DFT results

We ran r2SCAN+U shifted to the HSE06 gap on Fe<sub>10</sub>O<sub>11</sub>F<sub>9</sub> (space group P1) and found that its computed absorption onset energy minus bandgap is 0.03 eV, its optical absorption edge at 10 μm⁻¹ (direct transitions only) is 1.03 eV, its 589 nm absorption coefficient due to k-conserving transitions is 4.9 per μm and its theoretical maximum power conversion efficiency of a 0.5 μm thick solar cell from direct absorption is 30.4 %.
We ran HSE on SrIn2O4 (space group Fd-3m) and found that its magnetic moment per atom is 0.00 μB per atom.
We ran dielectric-dependent PBE0 on the 4H-SiC/amorphous La<sub>0.7</sub>Ta<sub>0.3</sub>O<sub>1.8</sub> interface (remark: a learned potential made the glass) and found that its computed E<sub>g</sub>,ins is 5.67 eV.
When ordered BiAs<sub>0.5</sub>P<sub>0.5</sub> (space group R3m) is calculated with r2SCAN+rVV10, the nearest-neighbour bond length d(Bi–P) is 2.71 Å and the nearest-neighbour bond length d(Bi–As) is 2.78 Å.
We ran r²SCAN on fergusonite LaNbO4 (space group C2/c) (at 300 K) and found that its median free path of the heat carriers is 5.1 nm, its median v<sub>g</sub> (heat carriers) is 2.7 km s⁻¹ and its median τ of heat-carrying phonons is 2.2 ps.
When vanadyl molybdate (space group P4/n) (at 600 K) is calculated with r2SCAN+U+rVV10, the frequency at 50% cumulative lattice thermal conductivity is 62 cm-1 and the frequency at 90% cumulative lattice thermal conductivity is 303 cm-1.
When SrAg2S2 (space group P-3m1) is calculated with r2SCAN+SOC, the undoped conductivity σ divided by scattering time τ at 900 K is 0.0037 ×10¹⁸ per Ω m s.
When Hf2ON2 (space group P1) is calculated with r²SCAN, the Hf 5d orbital occupancy per atom is 1.9, the occupied Hf 5d band center relative to the valence band maximum is -3.43 eV, the O 2p orbital occupancy per atom is 5.0, the occupied O 2p band center relative to the valence band maximum is -4.14 eV, the N 2p orbital occupancy per atom is 4.2 and the occupied N 2p band center relative to the valence band maximum is -2.30 eV.